* Pd8Te (I4/mmm), single silicon impurity atom: r2SCAN (remark: it replaces Te; with a chemical potential of -1.25 eV for the replaced atom) ΔH_sol (elemental solute reference) -1.76 eV
* ScB12 (Fm-3m), dilute Ca solute on Sc's site: r2SCAN (remark: with a chemical potential of -2.95 eV for the replaced atom) ΔH_sol (elemental solute reference) -1.96 eV